1. orthorhombic Ag3Sn, (010) slab, outermost layer a half-occupied layer of AgSn, subsurface 2 Ag: r²SCAN WF 4.31 eV
2. CuSSb (Pnma), (010) slab, 7.9 Å film: r2SCAN+D3(BJ) (remark: doubtful) WF 4.92 eV
3. NiOTi3 (Cmcm), (130) slab, no spin: PBEsol WF 3.86 eV
4. InLa2 (Pnma), (001) slab, 4.9 Å film: BLYP WF 2.20 eV
5. ZrPd2P2 (P-3m1), (10-13) surface: r²SCAN WF 4.69 eV
6. Cu2HgSnTe2Se2 (C2), (110) surface, ending in half a plane of Se over Cu, Se and Sn: r2SCAN+rVV10 WF 5.44 eV
7. 6H-BaRuO3 (P63/mmc), (0001) surface, ending in half a plane of Ru over 3 O: r²SCAN WF 4.02 eV
8. AlLaZn (C2/m), (001) slab, 10.9 Å film: HSE06 WF 2.67 eV